Simulation summary

Am2I5 (P2_1/m) by r2SCAN+rVV10 -> total spin moment 13.00 μB per formula unit
AlHfMgO6Sc (R3) by r2SCAN meta-GGA -> total spin moment 0.00 μB per formula unit
corundum-type Ga2O3 by HSE06 hybrid DFT -> total spin moment 0.00 μB per formula unit
AmI3O9 (P2_1/c) by r2SCAN meta-GGA -> total spin moment 6.00 μB per formula unit